Calculated properties

With SCAN+rVV10, we obtain for BaHfS3 in R-3c a volume of the conventional unit cell (hexagonal axes, 30 atoms) of 725.7 Å³.